DFT results

Q: What does r2SCAN give for the 237Np Mössbauer spectrum of Na2Np2O7 [C2/m]?
A: The mean isomer shift δ with respect to NpAl2 is -54 mm/s.